First-principles data

LiTl3Mn2Cl9 (space group P-3m1, trigonal) / r2SCAN+U / Mn–Cl nearest-neighbor distance 2.41 angstrom / Li–Cl nearest-neighbor distance 2.53 angstrom / Tl–Cl nearest-neighbor distance 3.40 angstrom
CuAu3Ga4Al4 (space group P-43m) / DFT (r2SCAN) / magnetic moment 0.00 Bohr magnetons per atom
Ti2Pd2Au (space group Cmcm) / DFT (r2SCAN) / N(EF) including spin-orbit coupling 0.70 per eV per atom
LaPd2Ga (space group R-3m, rhombohedral) / DFT (r2SCAN) / mean density of states in a window of roughly ±0.2 eV centred on EF 0.521 states/eV per atom / mean carrier speed at the Fermi energy 5.681 10⁵ m/s / intraband plasma frequency ωp (isotropic average) 5.370 eV / ab-plane unscreened plasma frequency 6.022 eV / intraband plasma frequency ωp (E ∥ c) 3.741 eV / direction-averaged ρλ 11.74 10⁻¹⁶ Ω m²
Y2ScInS6 (space group R3) / DFT (r2SCAN) / specific heat capacity at constant volume cV (T = 298 K) 0.433 J g⁻¹ K⁻¹
Mg2AlO2(BO3) (space group Pbam), (111) surface / DFT (r2SCAN) / surface ionization potential 5.90 eV
Mg3Hg2SeTe4 (space group R3m, rhombohedral), +2% biaxial strain parallel to (0001) / DFT-PBEsol / me* 0.04 mₑ
MgZn2S3 (space group P-3m1, trigonal) / DFT-PBEsol (remark: without LO-TO splitting) / highest phonon wavenumber at q = 0 (without LO–TO splitting) 345 cm⁻¹